[r2SCAN+rVV10] BaTeS₃ (210) (Pnma): surface energy per unit area = 0.37 J m-2
[DFT-PBEsol] Ti4GaGeN2 (P-6m2), (11-20) surface, 6.0 Å film: surface energy per unit area = 2.25 J m-2
[r2SCAN+rVV10] lead telluride (Pb₂Te₃) (C2/c), (100) face: surface energy per unit area = 0.40 J m-2
[WC] MgZn2-type Tc₂Sc (10-10), film 4.5 angstroms in thickness (remark: doubtful: it includes the strain energy of another functional's geometry): surface energy per unit area = 2.45 J m-2
[r2SCAN+rVV10] BaSe₂S (131) (Cmm2): surface energy per unit area = 0.57 J m-2
[DFT-r2SCAN] titanium tantalum boride (TiTa₃B₄) (Cm), (11-1) face: surface energy per unit area = 3.50 J m-2
[DFT-r2SCAN] ordered Hf₀.₈₇₅Ti₀.₁₂₅O₂ (01-2) (P-1): surface energy per unit area = 1.46 J m-2
[DFT-r2SCAN] BiAlIrO6 (P-31c), (10-12) surface, ending in 2 O over 2 O and AlIr: surface energy per unit area = 0.80 J m-2
[DFT-r2SCAN] palladium tin phosphide (Pd₇SnP₂) (Fmmm), (110) face, film 5.9 angstroms in thickness: surface energy per unit area = 1.19 J m-2
[DFT-r2SCAN] Co-Pt compound Co₃Pt₅ (Cmmm), (221) face: surface energy per unit area = 1.74 J m-2
[DFT-r2SCAN] calcium platinum fluoride (CaPtF₆) (P-31c), (11-20) face, F-terminated, with 2 F beneath: surface energy per unit area = 0.41 J m-2
[vdW-DF3-opt2] Ga₂AgAsSe₂ (100) (I-4m2), film 4.0 angstroms in thickness (remark: doubtful: it includes the strain energy of another functional's geometry): surface energy per unit area = 0.46 J m-2